DFT results

r2SCAN gives Zr3ZnC in Cmmm an interband contribution to ε2 at 3 eV of 12 and an interband contribution to ε2 at 5 eV of 8.6.

r2SCAN predicts that Mg3Ag3AuZn2 in P-62m has an interband contribution to ε2 at 0.5 eV of 69, an interband contribution to ε2 at 0.75 eV of 72, an interband contribution to ε2 at 1 eV of 71, an interband contribution to ε2 at 1.25 eV of 47, an interband contribution to ε2 at 1.5 eV of 28 and an interband contribution to ε2 at 2 eV of 13.

r²SCAN+rVV10 predicts that Ba6Pt2P in C2/m has an interband contribution to ε2 at 3 eV of 4.6 and an interband contribution to ε2 at 5 eV of 4.7.

r2SCAN gives La3NiZn3 in Imm2 an interband contribution to ε2 at 0.5 eV of 92, an interband contribution to ε2 at 0.75 eV of 60, an interband contribution to ε2 at 1 eV of 46, an interband contribution to ε2 at 1.25 eV of 35, an interband contribution to ε2 at 1.5 eV of 25 and an interband contribution to ε2 at 2 eV of 17.

r2SCAN predicts that Ti5Nb2Rh in Fmm2 has an interband contribution to ε2 at 3 eV of 17 and an interband contribution to ε2 at 5 eV of 8.9.

r2SCAN gives ZrRhAu2 in I-4m2 an interband contribution to ε2 at 0.5 eV of 0.45, an interband contribution to ε2 at 0.75 eV of 1.4, an interband contribution to ε2 at 1 eV of 6.4, an interband contribution to ε2 at 1.25 eV of 14, an interband contribution to ε2 at 1.5 eV of 29 and an interband contribution to ε2 at 2 eV of 25.

r2SCAN gives Hf6Zn5In in Immm an interband contribution to ε2 at 0.5 eV of 45, an interband contribution to ε2 at 0.75 eV of 48, an interband contribution to ε2 at 1 eV of 41, an interband contribution to ε2 at 1.25 eV of 36, an interband contribution to ε2 at 1.5 eV of 25 and an interband contribution to ε2 at 2 eV of 19.

r2SCAN predicts that Rh2IrPt2 in Immm has an interband contribution to ε2 at 0.5 eV of 296, an interband contribution to ε2 at 0.75 eV of 126, an interband contribution to ε2 at 1 eV of 70, an interband contribution to ε2 at 1.25 eV of 49, an interband contribution to ε2 at 1.5 eV of 39 and an interband contribution to ε2 at 2 eV of 28.

r2SCAN predicts that BaAgO2 in P4/mmm has an interband contribution to ε2 at 3 eV of 1.7 and an interband contribution to ε2 at 5 eV of 1.9.

r2SCAN gives Nb5Rh4Zn in P4/mmm an interband contribution to ε2 at 3 eV of 20 and an interband contribution to ε2 at 5 eV of 14.

r2SCAN predicts that Hf6Rh7Al16 in Fm-3m has an interband contribution to ε2 at 3 eV of 14 and an interband contribution to ε2 at 5 eV of 9.8.

r2SCAN gives ZrNiAuIn in F-43m an interband contribution to ε2 at 0.5 eV of 24, an interband contribution to ε2 at 0.75 eV of 32, an interband contribution to ε2 at 1 eV of 26, an interband contribution to ε2 at 1.25 eV of 20, an interband contribution to ε2 at 1.5 eV of 17 and an interband contribution to ε2 at 2 eV of 13.

r2SCAN gives YScAu4 in P4/mmm an interband contribution to ε2 at 3 eV of 10 and an interband contribution to ε2 at 5 eV of 9.5.

r2SCAN predicts that Ta2Ni2Ru in P4/mbm has an interband contribution to ε2 at 3 eV of 25 and an interband contribution to ε2 at 5 eV of 13.

r2SCAN gives La2PdCu3Sb4 in P-4m2 an interband contribution to ε2 at 0.5 eV of 30, an interband contribution to ε2 at 0.75 eV of 27, an interband contribution to ε2 at 1 eV of 22, an interband contribution to ε2 at 1.25 eV of 21, an interband contribution to ε2 at 1.5 eV of 26 and an interband contribution to ε2 at 2 eV of 21.

r²SCAN+rVV10 predicts that YTe2 in Immm has an interband contribution to ε2 at 0.5 eV of 12, an interband contribution to ε2 at 0.75 eV of 8.6, an interband contribution to ε2 at 1 eV of 8.5, an interband contribution to ε2 at 1.25 eV of 5.2, an interband contribution to ε2 at 1.5 eV of 4.6 and an interband contribution to ε2 at 2 eV of 3.0.